DFT results

With r2SCAN meta-GGA, we obtain for SnIn3Cu8 in #160 a Sn 5s electron count per atom (filled states) of 1.5, an E_F-referenced center of mass of the occupied Sn 5s partial DOS of -7.33 eV, a Sn 5p electron count per atom (filled states) of 2.9 and an E_F-referenced center of mass of the occupied Sn 5p partial DOS of -4.17 eV.
Calculations on Hf2SrF10 in #15 with r2SCAN meta-GGA yield a Hf 5d electron count per atom (filled states) of 1.4, an occupied Hf 5d band center relative to the valence band maximum of -2.84 eV, a F 2p electron count per atom (filled states) of 5.6 and an occupied F 2p band center relative to the valence band maximum of -1.67 eV.